Simulation summary

| Formula | Symmetry | System | Functional | 100 × F_cubic/F_harmonic at classical thermal displacements | Percent 4-phonon contribution to τ⁻¹ of heat-carrying phonons | Coherence contribution to lattice thermal conductivity in percent |
|---|---|---|---|---|---|---|
| strontium orthotellurate | P2_1/c, monoclinic | absolute temperature 300 K | r2SCAN meta-GGA | 14 | 18 | 19 |